Calculated properties

1. Cd₂Mn₃Te₅ (space group #160): PET-OMat-S (machine-learned potential) (remark: not the ground state) cell volume V (hexagonal axes, 30 atoms) 1015 Å³, volume per atom 33.82 Å³
2. MgZn₂P₂ (space group #12): PBEsol cell volume V (10 atoms) 169.8 Å³
3. 2H-YCuO₂: PBE cell volume V (Z = 2) 125.0 Å³, volume per atom 15.62 Å³
4. LiBaVO4 (space group P63): r²SCAN+rVV10 cell volume V 211.8 Å³, number of atoms in the cell 14, volume per atom 15.13 Å³
5. Sr(N₃)₂ (space group #70): r²SCAN+rVV10 cell volume V (Z = 8) 815.4 Å³, volume per atom 14.56 Å³
6. LaYAl₂O₆ (space group #121): r2SCAN cell volume V 209.8 Å³, number of formula units Z 2
7. GaB₅N₄As₂ (space group #38): PBE+D3(BJ) cell volume V 300.3 Å³, number of atoms in the cell 24
8. SnPtS₄ (space group #164): rev-vdW-DF2 cell volume V (Z = 2) 246.4 Å³
9. EuY₂Te₄ (space group #166): PBE cell volume V (hexagonal axes) 765.2 Å³, number of atoms in the cell 21, volume per atom 36.44 Å³
10. SrMnRhGe₂ (space group #119): PBEsol cell volume V 182.9 Å³, number of formula units Z 2
11. Zr₂InS₃ (space group #164): PET-OMat-S (machine-learned potential) cell volume V 133.6 Å³, number of atoms in the cell 6, volume per atom 22.26 Å³
12. Ag₂Cu₄Al (space group #44): PET-OMAD-S (machine-learned potential) cell volume V 186.9 Å³, number of atoms in the cell 14